{"compound": "GeHfSe8Zr2", "space_group": "P-42m", "method": "PBE", "unit cell volume [Å³]": 281.5, "number of formula units Z": 1}
{"compound": "MoBe2", "space_group": "I4/mmm", "method": "r²SCAN", "conventional cell volume (6 atoms) [Å³]": 64.14}
{"compound": "HfLi2MoO6", "space_group": "R-3", "method": "SevenNet-0 (machine-learned potential)", "volume of the conventional unit cell (hexagonal axes, 30 atoms) [Å³]": 332.6}
{"compound": "Al2S3", "space_group": "Cc", "method": "r²SCAN", "unit cell volume [Å³]": 438.0, "number of atoms in the cell": 20}